Simulation summary

We ran r²SCAN on LaBi2As [C2/m] and found that its conventional cell volume (8 atoms) is 228.2 Å³.
When trigonal ordered Sn0.6Ge0.4Se2 [P-3m1, no. 164] is calculated with LDA, the conventional cell volume is 355.3 Å³, the number of atoms in the cell is 15 and the volume per atom is 23.69 Å³.
When monoclinic CdSiO3 [C2/m, no. 12] is calculated with GGA-PBE, the conventional cell volume (Z = 4) is 251.1 Å³ and the volume per atom is 12.55 Å³.
When tetragonal SnNb7 [I4/mmm, no. 139] is calculated with HISS, the conventional cell volume is 293.0 Å³, the number of formula units Z is 2 and the volume per atom is 18.31 Å³.
When orthorhombic NiFe13 [Amm2, no. 38] is calculated with r²SCAN (remark: doubtful: it relaxed to a cell whose proportions differ from the given one's by over 8%), the conventional cell volume is 337.2 Å³ and the number of atoms in the cell is 28.
We ran GGA-PBEsol on tetragonal MgPd2Y3 [P4/mmm, no. 123] and found that its conventional cell volume is 135.2 Å³ and its number of atoms in the cell is 6.
When monoclinic Zr5YN6 [C2/m, no. 12] is calculated with r²SCAN, the conventional cell volume is 297.6 Å³ and the number of formula units Z is 2.
We ran r²SCAN on SrY4As4 [I4/mmm] and found that its conventional cell volume is 504.0 Å³, its number of atoms in the cell is 18 and its volume per atom is 28.00 Å³.
When cubic Cu3As [Pm-3m, no. 221] is calculated with BLYP, the conventional cell volume (Z = 1) is 100.6 Å³.
We ran GGA-PBEsol on orthorhombic In2MoTi3 [Cmmm, no. 65] and found that its conventional cell volume (12 atoms) is 208.2 Å³.
When trigonal CrYTeO6 [P-31c, no. 163] is calculated with HSE, the conventional cell volume (Z = 2) is 219.6 Å³ and the volume per atom is 12.20 Å³.
When monoclinic SnPbRbCs [C2/c, no. 15] is calculated with r2SCAN+rVV10, the conventional cell volume is 1469 Å³ and the number of formula units Z is 8.
When orthorhombic InAlSc4N6 [Cmmm, no. 65] is calculated with MACE-MPA-0 (machine-learned potential), the conventional cell volume is 272.0 Å³ and the number of formula units Z is 2.
We ran r2SCAN+rVV10 on triclinic C11H8CdClN3S [P-1, no. 2] and found that its conventional cell volume (Z = 2) is 580.0 Å³ and its volume per atom is 11.60 Å³.
We ran GGA-PBEsol on NaLi2H3 [P-3m1] and found that its conventional cell volume is 59.03 Å³ and its number of formula units Z is 1.
We ran PET-OMat-S (machine-learned potential) on orthorhombic SrGe4Se4S [Immm, no. 71] and found that its conventional cell volume is 481.8 Å³ and its number of formula units Z is 2.
When orthorhombic InMgNO [Pmc21, no. 26] is calculated with r²SCAN, the conventional cell volume (8 atoms) is 111.4 Å³.
We ran HSE06+D3 on triclinic Ba2B10O17 [P-1, no. 2] and found that its conventional cell volume is 611.9 Å³, its number of atoms in the cell is 58 and its volume per atom is 10.55 Å³.
When cubic SnBaO3 [Pm-3m, no. 221] is calculated with CHGNet 0.3.0+D3(BJ) (machine-learned potential), the conventional cell volume is 72.04 Å³, the number of atoms in the cell is 5 and the volume per atom is 14.41 Å³.
When tetragonal Al2Lu5GdC2 [P4/mmm, no. 123] is calculated with r²SCAN, the conventional cell volume (Z = 1) is 215.4 Å³.
We ran r²SCAN on orthorhombic Ir2RuW [Ama2, no. 40] and found that its conventional cell volume (Z = 4) is 228.5 Å³ and its volume per atom is 14.28 Å³.
We ran r2SCAN+rVV10 on D019 GaTi3 and found that its conventional cell volume is 128.1 Å³ and its number of atoms in the cell is 8.
We ran PET-MAD-S 1.6 (machine-learned potential) on rhombohedral HgCdAsBr [R3m, no. 160] and found that its conventional cell volume (hexagonal axes, Z = 3) is 378.2 Å³ and its volume per atom is 31.52 Å³.
When hexagonal GeC [P63/mmc, no. 194] is calculated with LDA, the conventional cell volume is 61.15 Å³ and the number of atoms in the cell is 4.